First-principles data

1. Ca8N2Bi2TeSe (Amm2): r²SCAN0 unit cell volume (28 atoms) 722.0 Å³
2. Ta2Hf2CN2 (Imm2): BEEF-vdW cell volume (14 atoms) 180.1 Å³
3. ordered Bi2Te1.25S1.75 (R3m): DFT-PBE unit cell volume (hexagonal axes, 60 atoms) 1911 Å³
4. Ta7B2 (C2/m): DFT (r2SCAN) volume of the unit cell (Z = 2) 278.1 Å³
5. AlSbO4 (Cmmm): DFT (r2SCAN) cell volume 122.4 Å³, number of formula units Z 2, volume per atom 10.20 Å³
6. TiO2 (P6222): hybrid DFT (HSE06) volume of the conventional unit cell 175.9 Å³, number of formula units Z 3
7. CdHgSeTe (P3m1): DFT-PBEsol volume of the conventional unit cell 125.2 Å³, number of formula units Z 1, volume per atom 31.29 Å³
8. Fe6Al3InSi6 (P1): SevenNet-0 (machine-learned potential) cell volume 202.3 Å³, number of formula units Z 1, volume per atom 12.65 Å³
9. trigonal GeSb4Te7: rev-vdW-DF2 volume of the conventional unit cell (Z = 1) 379.2 Å³
10. Mg3GePo4 (Pm-3m): DFT (r2SCAN) volume of the unit cell (8 atoms) 231.1 Å³
11. Cs2AlGaH4 (Pm): DFT-PBEsol unit-cell volume 177.3 Å³, number of atoms in the cell 8
12. In3Ag3Sc2 (Pmmm): DFT (r2SCAN) cell volume (8 atoms) 163.7 Å³, volume per atom 20.46 Å³